Compound, Symmetry, Case, Functional, Remark, Result
"melt-quenched amorphous boron-carbon-hydrogen (5 at.% B, 80 at.% C and 15 at.% H, density 1.950 g/cm³)", -, -, r²SCAN+rVV10, a learned potential made the glass, vibrational entropy S_vib at 300 K 0.719 k_B per atom; E_ZPE 182 meV per atom
hexagonal BiIn₂Ni₃, P6/mmm, P6/mmm order with 67% unlike pairs, PBEsol+DMFT, -, electronic specific heat coefficient C_el/T 10.554 mJ/(mol K²)